[GGA-PBEsol] C1 Ge2 Si2 Zr1 (space group Imm2, no. 44): volume of the unit cell = 221.6 Å³, number of atoms in the cell = 12
[TM] NaInF2Cl2 (space group P4/mmm): volume of the unit cell (Z = 1) = 137.9 Å³
[GGA-PBEsol] GaAl2N3 (space group P3m1): volume of the unit cell (6 atoms) = 64.66 Å³, volume per atom = 10.78 Å³
[SevenNet-l3i5+D3(BJ) (machine-learned potential)] Ge1 S1 Se1 (space group P3m1, no. 156): volume of the unit cell (3 atoms) = 60.76 Å³
[GGA-PBEsol] AlNbO4 (space group P2/c): volume of the unit cell = 120.2 Å³, number of atoms in the cell = 12
[r²SCAN+rVV10] C6H18B3Cl6N3Si3 (space group R3c): volume of the unit cell (hexagonal axes) = 2946 Å³, number of atoms in the cell = 234
[r²SCAN+rVV10] Ba1 Br8 Cd3 (space group R3̄m, no. 166): volume of the unit cell (hexagonal axes, 36 atoms) = 1147 Å³
[GGA-PBEsol] Pb1 Pt4 (space group P4/m, no. 83): volume of the unit cell (20 atoms) = 329.6 Å³
[PET-OMAD-S (machine-learned potential)] Ag4 Al1 La2 Zn1 (space group R3̄m, no. 166): volume of the unit cell (hexagonal axes, Z = 3) = 521.8 Å³, volume per atom = 21.74 Å³
[r²SCAN+rVV10] Cu2 Ge1 Te2 (space group C2/c, no. 15): volume of the unit cell = 475.0 Å³, number of atoms in the cell = 20
[r2SCAN meta-GGA] B2 ZrCo (space group Pm-3m): volume of the unit cell = 33.06 Å³, number of formula units Z = 1, volume per atom = 16.53 Å³
[GGA-PBEsol] Nb1 P2 (space group C2/m, no. 12): volume of the unit cell = 187.3 Å³, number of formula units Z = 4